Calculated properties

- Sr5Zn4 (C2/m, No. 12): DFT-r2SCAN reflectance (λ = 450 nm) 56 %, reflectance (λ = 550 nm) 67 %, reflectance (λ = 633 nm) 70 %, reflectance (λ = 650 nm) 71 %
- MgPdGa (P-6m2, No. 187): DFT-r2SCAN reflectance (λ = 450 nm) 57 %, reflectance (λ = 550 nm) 59 %, reflectance (λ = 633 nm) 65 %, reflectance (λ = 650 nm) 65 %
- SrPd3Al2 (P6/mmm, No. 191): DFT-r2SCAN reflectance (λ = 450 nm) 54 %, reflectance (λ = 550 nm) 70 %, reflectance (λ = 633 nm) 74 %, reflectance (λ = 650 nm) 74 %
- In3Sn2 (Immm, No. 71): DFT-r2SCAN reflectance (λ = 450 nm) 88 %, reflectance (λ = 550 nm) 84 %, reflectance (λ = 633 nm) 84 %, reflectance (λ = 650 nm) 85 %
- Pd9Si2Sb (P4/mmm, No. 123): DFT-r2SCAN reflectance (λ = 450 nm) 64 %, reflectance (λ = 550 nm) 66 %, reflectance (λ = 633 nm) 64 %, reflectance (λ = 650 nm) 64 %
- La2RhIrAs2O2 (P-4m2, No. 115): DFT-r2SCAN reflectance (λ = 450 nm) 37 %, reflectance (λ = 550 nm) 38 %, reflectance (λ = 633 nm) 31 %, reflectance (λ = 650 nm) 30 %
- In3Ga2 (P4/mbm): DFT-r2SCAN reflectance (λ = 450 nm) 88 %, reflectance (λ = 550 nm) 89 %, reflectance (λ = 633 nm) 88 %, reflectance (λ = 650 nm) 88 %
- LaRhSb2 (P4/nmm, No. 129): r²SCAN+rVV10 reflectance (λ = 450 nm) 46 %, reflectance (λ = 550 nm) 46 %, reflectance (λ = 633 nm) 52 %, reflectance (λ = 650 nm) 52 %